{"compound": "BaGaSbS4", "space_group": "P21/m", "method": "r2SCAN+rVV10 and r2SCAN", "dimensionless Fröhlich hole–phonon coupling constant": 3.62, "binding energy E_pol of a hole polaron [meV]": 87, "average ħω_LO [meV]": 22}
{"compound": "SrPd(SeO₃)₂", "space_group": "C2/c", "method": "r2SCAN", "dimensionless Fröhlich hole–phonon coupling constant": 3.45, "binding energy E_pol of a hole polaron [meV]": 159, "polaron mass for holes [m_e]": 4.3, "average ħω_LO [meV]": 43}
{"compound": "body-centered tetragonal NbO₂", "space_group": "I4₁/a", "method": "r2SCAN", "dimensionless Fröhlich hole–phonon coupling constant": 3.11, "average ħω_LO [meV]": 60}
{"compound": "Y₂ScIn₃Se₆", "space_group": "C2/m", "method": "r2SCAN+rVV10 and r2SCAN", "dimensionless Fröhlich hole–phonon coupling constant": 1.02, "binding energy E_pol of a hole polaron [meV]": 21, "polaron mass for holes [m_e]": 0.26, "average ħω_LO [meV]": 20}
{"compound": "LiSbS₂", "space_group": "C2/c", "method": "r2SCAN", "dimensionless Fröhlich hole–phonon coupling constant": 1.03, "binding energy E_pol of a hole polaron [meV]": 31, "polaron mass for holes [m_e]": 0.29, "average ħω_LO [meV]": 29}